DFT results

monoclinic InNi2Mg2 (No. 15) by r2SCAN meta-GGA -> CIELAB lightness 81, CIELAB a* 2, CIELAB yellow-blue coordinate b* 2, chroma (C*ab) 3
tetragonal ZnCuSc4 (No. 123) by r2SCAN meta-GGA -> DOS(EF) 0.82 per eV per atom
Zr2Au6In (C2/m) by r2SCAN meta-GGA -> CIELAB lightness 78, CIELAB a* -1, CIELAB yellow-blue coordinate b* 2, chroma (C*ab) 2
monoclinic Mn2Cl3F (No. 12) by r2SCAN+U+rVV10 -> effective mass of electrons in the layer plane 1.7 mₑ, electron density-of-states effective mass 7.0 mₑ, effective density of states in the conduction band at 300 K 4.6e+20 cm^-3, energy offset of the next same-spin conduction band 0.35 eV, hole effective mass mp* 2.5 mₑ, in-plane mh* 1.7 mₑ
C2/m Gd3BiO3(100) on F-43m GaP(100) by r2SCAN+rVV10 with HSE06 band edges (remark: 4f levels left out) -> valence band offset ΔEv (positive if lower in GaP) 1.71 eV, conduction band offset ΔEc (positive if lower in GaP) 0.123 eV
ScPd6Ga2 (C2/m), (100) surface, 7.6 Å film by DFT (PBEsol) -> E_vac − EF 4.84 eV
orthorhombic Cr2MoSi6 (No. 21), for T = 300 K by r2SCAN meta-GGA -> lattice heat conductivity 19 W m-1 K-1, lattice thermal conductivity without isotope scattering 20 W m-1 K-1, lattice thermal conductivity including grain-boundary scattering (100 nm grains) 12 W m-1 K-1, lattice heat diffusivity 6.9 mm²/s, isochoric heat capacity per unit volume 2.79 MJ/(m³ K), mode-heat-capacity-weighted average anharmonic linewidth as a percentage of frequency 0.41
tetragonal Cs2SiCl5I (No. 107) by PBEsol+D3 -> average volume per atom 30.8 Å³/atom
tetragonal Sc2Ba2O5 (No. 123), at a pressure of 6 GPa by DFT-LDA -> average volume per atom 14.3 Å³/atom
HfO2(010) (Pbca) with a Ta2N(10-10) (P-31m) overlayer by r2SCAN+rVV10 -> shortest nearest-neighbor distance across the interface 2.09 angstrom, interface dipole -0.30 eV
pyrochlore Ti2Bi2O7 by GW (G₀W₀@r2SCAN) -> calculated electronic band gap 4.08 eV; vs experimental value: band gap 3.0 eV
tetragonal Co2Fe5 (No. 139) by r2SCAN meta-GGA -> CIELAB lightness 78, CIELAB a* 1, CIELAB yellow-blue coordinate b* 2, chroma (C*ab) 2